Computed values

crystal	symmetry	system	method	energy given off on taking up N2 [eV per molecule]	mass that the first step takes up as N2 [%]
ZrNbNi6	P-6m2	species: N2	r2SCAN	4.43	1.0